Calculated properties

At the r2SCAN+rVV10 with HSE06 band edges level, CsAu(110)/Y3GaO6(110) shows an Ev(CsAu) - Ev(Y3GaO6) of 2.26 eV and an Ec(CsAu) - Ec(Y3GaO6) of -2.10 eV.

At the r2SCAN+rVV10 with HSE06 band edges level, AlAs(110)/AlGaAs2(112) [zincblende (110)], coincidence cell 2 (remark: not checked against measurements) shows an Ev(AlAs) - Ev(AlGaAs2) of -0.34 eV and an Ec(AlAs) - Ec(AlGaAs2) of -0.11 eV.